Simulation summary

formula, space group, method, result
gallium oxide, "P-3m1, trigonal", PET-OMat-S (machine-learned potential), cell volume V 59.55 Å³; number of atoms in the cell 5; volume per atom 11.91 Å³
Ga7N2P3As2, "Imm2, orthorhombic", PW91, volume of the conventional unit cell (28 atoms) 532.2 Å³
Ca2SrN2, "C2/m, monoclinic", r²SCAN, volume of the conventional unit cell (20 atoms) 403.0 Å³
bcc lithium, -, r2SCAN+rVV10, cell volume V (2 atoms) 41.94 Å³
Ca4CdHg3Ge4, I-42m, GGA-PBEsol, volume of the unit cell 556.7 Å³; number of formula units Z 2
MgCdHgTe3, Imm2, r²SCAN, volume of the conventional unit cell (Z = 2) 417.9 Å³
Mo2Nb, "P-3m1, trigonal", r²SCAN, volume of the conventional unit cell (3 atoms) 48.93 Å³
ordered CuS0.5Te0.5, "I-42d, tetragonal", PET-OMAD-S (machine-learned potential), cell volume V 324.6 Å³; number of atoms in the cell 16
ScAgF4, "P4/mmm, tetragonal", GGA-PBEsol, unit cell volume (6 atoms) 101.3 Å³
Zr3N2, "R3m, rhombohedral", PET-OMat-S (machine-learned potential), "volume of the conventional unit cell (hexagonal axes, Z = 3) 220.1 Å³; volume per atom 14.68 Å³"
Sc2InN3, P2/m, GGA-PBEsol, unit cell volume 140.1 Å³; number of formula units Z 2; volume per atom 11.68 Å³
AlTi2C MAX phase, "P63/mmc, hexagonal", GGA-PBEsol, unit cell volume (8 atoms) 109.0 Å³